First-principles data

crystal, space group, case, functional, result
Cd2SnGeAs4, I-42m, -, r2SCAN meta-GGA, "lowest zone-centre optic mode frequency (negative when imaginary) 46.30 cm-1; orientation-averaged phonon thermal conductivity at 300 K 7.063 W m⁻¹ K⁻¹; lattice thermal conductivity perpendicular to the c axis at 300 K 7.728 W m⁻¹ K⁻¹; c-axis κ_lat at 300 K 5.733 W m⁻¹ K⁻¹; isotopically pure lattice thermal conductivity κ_pure at 300 K, averaged over x, y and z 7.201 W m⁻¹ K⁻¹"
tetragonal Ru₂RhAl₃, "P4/mmm, tetragonal", "neutral vacant Al site (next to 8 Ru), 24-site supercell", GGA-PBEsol, electronic density of states near the Fermi level (within about 0.4 eV) 0.758 states/eV per atom